First-principles data

[HSE06+BSE] Li4OBr2 (I4/mmm): binding energy E_bind of the lowest momentum-direct exciton = 0.510 eV, first bright exciton energy EX = 5.739 eV, refractive index at 589 nm including excitonic effects = 1.998
[HSE06+BSE] LaLuNb2O8 (Cm) (remark: doubtful): binding energy E_bind of the lowest momentum-direct exciton = 0.466 eV, first bright exciton energy EX = 4.099 eV, refractive index at 589 nm including excitonic effects = 2.311
[HSE06+BSE] reidite (zirconium silicate) (I41/a), (110) plane strained biaxially by -0.75%: binding energy E_bind of the lowest momentum-direct exciton = 0.787 eV, first bright exciton energy EX = 5.351 eV, refractive index at 589 nm including excitonic effects = 2.111 [experimental value: unstrained ZrSiO4 (zircon, I41/amd): refractive index = 1.923 (white light)]
[HSE06+BSE] BaBi2O6 (P-31m): binding energy E_bind of the lowest momentum-direct exciton = 0.578 eV
[G0W0+BSE] MgGaF5 (C2/c), (100) plane strained biaxially by -2.4%: binding energy E_bind of the lowest momentum-direct exciton = 1.940 eV, first bright exciton energy EX = 9.153 eV, refractive index at 589 nm including excitonic effects = 1.411
[HSE06+BSE] lutetium fluoride (Pmmn) (remark: doubtful): binding energy E_bind of the lowest momentum-direct exciton = 2.601 eV, first bright exciton energy EX = 6.216 eV, refractive index at 589 nm including excitonic effects = 1.729 [experimental value: LuF3 (Pnma): refractive index = 1.525 (at 589 nm)]
[HSE06+BSE] B3 beryllium sulfide, uniaxial [001] strain of -2% (remark: doubtful: the k-points may have missed a band edge, or a crossing of bands): binding energy E_bind of the lowest momentum-direct exciton = 0.365 eV
[G0W0+BSE] Rb2PdH6 (Fm-3m), (001) plane strained biaxially by -0.5%: binding energy E_bind of the lowest momentum-direct exciton = 1.355 eV, refractive index at 589 nm including excitonic effects = 1.768
[G0W0+BSE] Li2NaTaS4 (P-42m): binding energy E_bind of the lowest momentum-direct exciton = 2.034 eV, first bright exciton energy EX = 4.349 eV, refractive index at 589 nm including excitonic effects = 1.760
[HSE06+BSE] InB3N4 (P-43m), 12 GPa: binding energy E_bind of the lowest momentum-direct exciton = 0.285 eV, refractive index at 589 nm including excitonic effects = 2.365
[HSE06+BSE] CH3N3O2Se (P-1), 4 GPa: binding energy E_bind of the lowest momentum-direct exciton = 2.652 eV, first bright exciton energy EX = 3.443 eV
[HSE06+BSE] Li2BaGeO4 (I-42m): binding energy E_bind of the lowest momentum-direct exciton = 0.611 eV, first bright exciton energy EX = 5.096 eV, refractive index at 589 nm including excitonic effects = 1.904